r²SCAN gives Fe4Al3B2 [P4/mmm] an elastic shear modulus of 141 GPa, a Young's modulus E of 338 GPa, a Poisson's ratio (μ) of 0.20, a density ρ of 5.98 g/cm³, an inverse volume compressibility of 188 GPa and an elastic anisotropy (universal index) of 0.01.